{"compound": "Mg4WTe3O16", "space_group": "C2", "system": "-2% biaxial strain in the (001) plane", "method": "PBEsol", "electron effective mass m* [m0]": 0.50}
{"compound": "Fr2Bi2O5", "space_group": "P1, No. 1", "method": "r2SCAN", "electron effective mass m* [m0]": 2.70}